GGA-PBEsol run on Sc2GaN3 in I4/mmm, No. 139 finished: volume of the unit cell = 128.5 Å³, number of atoms in the cell = 12
r2SCAN meta-GGA run on UZrN2 in R-3m finished: volume of the unit cell (hexagonal axes) = 160.2 Å³, number of formula units Z = 3